According to DFT (r2SCAN), monoclinic Na7NbSiSe8 (P21) has a conventional cell volume (Z = 2) of 885.0 Å³. According to DFT-PBEsol, orthorhombic Ag2CdSnSe4 (Aem2) has a conventional cell volume of 876.8 Å³ and a number of formula units Z of 4. According to DFT-PBEsol, trigonal Cs2LiRhF6 (P-3m1) has a conventional cell volume of 170.0 Å³ and a number of formula units Z of 1. According to DFT (r2SCAN), rhombohedral Ti2CoIr3 (R-3m) (remark: doubtful: the cells may be in different spin or electronic states, so their differences needn't come from the stated change) has a conventional cell volume (hexagonal axes, 18 atoms) of 264.7 Å³. According to HSE12+SOC, orthorhombic Mg2NiGa3 (Pmm2) has a conventional cell volume of 101.6 Å³, a number of formula units Z of 1 and a volume per atom of 16.94 Å³. At the DFT-PBEsol level, Hf6CuAg5 (Cmm2) shows a conventional cell volume (Z = 2) of 442.6 Å³ and a volume per atom of 18.44 Å³. At the PET-OMAD-S (machine-learned potential) level, trigonal HgMg2S3 (P3m1) shows a conventional cell volume (Z = 1) of 140.6 Å³ and a volume per atom of 23.43 Å³. According to DFT (r2SCAN), orthorhombic TiFe48Sn15 (Fmm2) has a conventional cell volume (Z = 4) of 3602 Å³. According to DFT (LDA), LaBeGa (P-6m2) has a conventional cell volume (3 atoms) of 60.66 Å³. At the DFT-PBEsol level, monoclinic Sr4Ni3PdIn4 (Pm) shows a conventional cell volume (12 atoms) of 274.7 Å³ and a volume per atom of 22.89 Å³. According to DFT (r2SCAN), cubic Ti6PtSb (Pm-3) has a conventional cell volume (8 atoms) of 133.4 Å³. According to Tersoff (force field), bct Si (I4/mmm) has a conventional cell volume (8 atoms) of 170.3 Å³. At the DFT (r2SCAN) level, tetragonal MgMn2AlGe2 (P4/nmm) shows a conventional cell volume of 196.8 Å³ and a number of atoms in the cell of 12. According to DFT (LDA), trigonal In5AlP4As2 (P3m1) has a conventional cell volume of 298.9 Å³, a number of atoms in the cell of 12 and a volume per atom of 24.91 Å³. At the DFT (r2SCAN) level, Ac2MgHfO6 (P21/c) shows a conventional cell volume (Z = 2) of 274.2 Å³. At the DFT (r2SCAN) level, orthorhombic Li3IrO4 (Cmmm) shows a conventional cell volume of 143.8 Å³, a number of formula units Z of 2 and a volume per atom of 8.990 Å³. According to DFT-PBE, RuCoAl2 (P4/mmm) has a conventional cell volume (4 atoms) of 50.61 Å³ and a volume per atom of 12.65 Å³. According to AM05, triclinic BaSrAl4O8 (P1) has a conventional cell volume of 202.9 Å³ and a number of formula units Z of 1. At the MACE-MPA-0 (machine-learned potential) level, cubic TiWCo4 (F-43m) shows a conventional cell volume (Z = 4) of 293.2 Å³ and a volume per atom of 12.22 Å³. According to DFT (r2SCAN), MgZn4Te5 (I-4) has a conventional cell volume of 591.6 Å³ and a number of formula units Z of 2. At the r2SCAN+D4 level, orthorhombic AgPS (Pnma) shows a conventional cell volume of 245.4 Å³ and a number of formula units Z of 4. According to r2SCAN+rVV10, Cs3Bi2PuS6 (C2/m) has a conventional cell volume (Z = 2) of 724.3 Å³ and a volume per atom of 30.18 Å³. According to DFT (r2SCAN), Zr7Pt3 (P63mc) has a conventional cell volume (20 atoms) of 432.8 Å³ and a volume per atom of 21.64 Å³. At the PET-OMat-S (machine-learned potential) level, cubic Co4InO8 (F-43m) shows a conventional cell volume of 563.3 Å³ and a number of atoms in the cell of 52.